First-principles data

## D022 Ni$_{3}$V
MACE-MPA-0 (a learned potential that was trained on PBE), at its own relaxed structure and not DFT's results
ΔH$_{f}$: -0.25 eV atom⁻¹

## FeLa$_{3}$O$_{6}$ (space group Cmc2$_{1}$)
r²SCAN+U results
ΔH$_{f}$: -3.30 eV atom⁻¹

## InDyTl$_{2}$I$_{6}$ (space group R3)
r²SCAN+rVV10 results
ΔH$_{f}$: -0.99 eV atom⁻¹

## Sc5RhGa4 (space group P4/mmm)
r²SCAN results
ΔH$_{f}$: -0.72 eV atom⁻¹